First-principles data

Compound  Method  Remark  Interface separation energy [J/m²]
film of Ti(0001) on orthorhombic CsPbBr₃(010)  r2SCAN+rVV10  this method failed a lab check: work of separation  2.09